Simulation summary

| Crystal | Space group | Functional | (1/ρ)(dρ/dT) at 300 K [% per K] | Electrical resistivity at 77 K [uOhm cm] | Lowest 8 nm nanowire resistivity among the three axes at 300 K [uOhm cm] | Current-weighted carrier mean free path ℓ (300 K) [nm] | Drude relaxation time at 300 K [fs] | κ_e (Wiedemann–Franz, 300 K) [W/(m·K)] |
|---|---|---|---|---|---|---|---|---|
| Rh4AlSi3 | R3 | r²SCAN | 0.37 | 13 | 100 | 1.8 | 5.6 | 8.0 |
| CaCu4Al8 | #139 | r²SCAN | 0.39 | 1.1 | 25 | 20 | 23 | 72 |
| SrAu5 | P6/mmm | r²SCAN | 0.34 | 3.6 | 16 | 8.9 | 8.2 | 47 |
| BaRuP | #129 | r²SCAN | 0.37 | 7.7 | 66 | 7.8 | 18 | 16 |
| TbCoSi3 | #107 | r²SCAN | 0.40 | 2.3 | 37 | 9.1 | 13 | 33 |
| WAl5 | #182 | PBEsol + spin-orbit coupling | 0.40 | 1.2 | 35 | 23 | 28 | 64 |
| HfTi2N3 | #71 | PBEsol + spin-orbit coupling | 0.42 | 1.7 | 22 | 4.1 | 5.3 | 40 |
| Zr5Ge3N | #193 | r²SCAN | 0.37 | 9.7 | 49 | 4.4 | 11 | 11 |